{"formula": "orthorhombic Zr₂Co₂Al", "sg": "Immm", "xc": "r2SCAN meta-GGA", "cell volume (Z = 2) [Å³]": 158.4}
{"formula": "TaWN2", "sg": "P-6m2", "xc": "PET-OMat-S (machine-learned potential)", "cell volume (4 atoms) [Å³]": 42.77, "volume per atom [Å³]": 10.69}
{"formula": "Nb2WRe5", "sg": "Imm2", "xc": "r2SCAN meta-GGA", "cell volume [Å³]": 249.8, "number of formula units Z": 2, "volume per atom [Å³]": 15.61}
{"formula": "orthorhombic carbon tetrabromide", "sg": "Fdd2", "xc": "r²SCAN+D3(BJ)", "cell volume [Å³]": 1253, "number of formula units Z": 8}
{"formula": "orthorhombic ordered Mg₀.₂Cd₀.₈Te", "sg": "Imm2", "xc": "PET-OMat-S (machine-learned potential)", "cell volume [Å³]": 719.5, "number of atoms in the cell": 20, "volume per atom [Å³]": 35.97}
{"formula": "rhombohedral ZnCd₅O₆", "sg": "R32", "xc": "DFT (PBEsol)", "cell volume (hexagonal axes, Z = 3) [Å³]": 523.1}
{"formula": "Au5Ga3", "sg": "P4/mmm", "xc": "HSE06 hybrid DFT", "cell volume (8 atoms) [Å³]": 138.8}
{"formula": "tetragonal LaMn₂Al₂C", "sg": "P4/mmm", "xc": "SCAN+rVV10", "remark": "doubtful", "cell volume [Å³]": 96.81, "number of formula units Z": 1}
{"formula": "cubic spinel germanium(IV) nitride", "xc": "SevenNet-0 (machine-learned potential)", "cell volume (Z = 8) [Å³]": 575.3, "volume per atom [Å³]": 10.27}
{"formula": "monoclinic Fe₇Co₅Ni₂", "sg": "P2/m", "xc": "MACE-MPA-0 (machine-learned potential)", "cell volume [Å³]": 163.7, "number of atoms in the cell": 14}
{"formula": "orthorhombic AgZnIn₂", "sg": "Amm2", "xc": "DFT (PBEsol)", "cell volume [Å³]": 162.1, "number of atoms in the cell": 8}
{"formula": "Ta2NbO8", "sg": "C2/m", "xc": "r2SCAN meta-GGA", "cell volume [Å³]": 585.6, "number of atoms in the cell": 44, "volume per atom [Å³]": 13.31}
{"formula": "YAgS2", "sg": "P-421m", "xc": "SCAN+rVV10", "cell volume (Z = 2) [Å³]": 172.8}
{"formula": "trigonal Nb₂CN", "sg": "P-3m1", "xc": "DFT (PBE)", "cell volume (Z = 1) [Å³]": 43.81}
{"formula": "3C-SiC", "sg": "F-43m", "xc": "PET-OMAD-S+D3(BJ) (machine-learned potential)", "cell volume (8 atoms) [Å³]": 81.29, "volume per atom [Å³]": 10.16}
{"formula": "tetragonal ScTiZnAl", "sg": "I-4m2", "xc": "r2SCAN meta-GGA", "cell volume [Å³]": 138.5, "number of atoms in the cell": 8}
{"formula": "tetragonal HfCdGa₂", "sg": "P4/mmm", "xc": "optB88-vdW", "cell volume (4 atoms) [Å³]": 74.28}
{"formula": "orthorhombic Cs₂CdBrCl₃", "sg": "Immm", "xc": "r²SCAN+rVV10", "cell volume (14 atoms) [Å³]": 484.4, "volume per atom [Å³]": 34.60}
{"formula": "ZrTi5O8", "sg": "Cmmm", "xc": "GFN1-xTB (tight binding)", "cell volume [Å³]": 280.6, "number of atoms in the cell": 28, "volume per atom [Å³]": 10.02}
{"formula": "hexagonal HfPdZn₄", "sg": "P6/mmm", "xc": "MACE-MPA-0 (machine-learned potential)", "cell volume [Å³]": 93.90, "number of formula units Z": 1, "volume per atom [Å³]": 15.65}
{"formula": "orthorhombic Na₂Bi₂S₃Se", "sg": "Imm2", "xc": "MACE-MPA-0 (machine-learned potential)", "cell volume [Å³]": 397.8, "number of atoms in the cell": 16}
{"formula": "orthorhombic K₂NiTiO₄", "sg": "Pca2₁", "xc": "r²SCAN+U", "cell volume (Z = 8) [Å³]": 1009}
{"formula": "monoclinic NaMnZr₂F₁₁", "sg": "C2/m", "xc": "DFT (PBE)", "cell volume [Å³]": 457.2, "number of atoms in the cell": 30}
{"formula": "Be(OH)F", "sg": "Cc", "xc": "r2SCAN meta-GGA", "cell volume [Å³]": 139.4, "number of formula units Z": 4}
{"formula": "IrSiGe", "sg": "Pmn21", "xc": "HSE12s", "cell volume [Å³]": 96.30, "number of atoms in the cell": 6, "volume per atom [Å³]": 16.05}
{"formula": "tetragonal Fe₅Al₂Si", "sg": "I4/mmm", "xc": "r2SCAN meta-GGA", "cell volume [Å³]": 189.4, "number of atoms in the cell": 16}
{"formula": "tetragonal Ag₂MnSiS₄", "sg": "I-42m", "xc": "r2SCAN meta-GGA", "cell volume [Å³]": 342.5, "number of formula units Z": 2}
{"formula": "cubic Mg₆Al₂N", "sg": "Fm-3m", "xc": "PET-OMAD-S (machine-learned potential)", "cell volume (36 atoms) [Å³]": 652.1, "volume per atom [Å³]": 18.11}
{"formula": "tetragonal HfZr₅N₆", "sg": "P4/mmm", "xc": "DFT (PBEsol)", "cell volume (12 atoms) [Å³]": 140.7}
{"formula": "cubic ZrRuCoGa", "sg": "F-43m", "xc": "DFT (PBEsol)", "cell volume [Å³]": 227.9, "number of formula units Z": 4}
{"formula": "tetragonal SrPd₂Sn₂", "sg": "P4/nmm", "xc": "PET-MAD-S 1.6 (machine-learned potential)", "cell volume [Å³]": 234.2, "number of atoms in the cell": 10}
{"formula": "trigonal WSeTe", "sg": "P-3m1", "xc": "PET-OMat-S+D3(BJ) (machine-learned potential)", "cell volume (6 atoms) [Å³]": 133.3}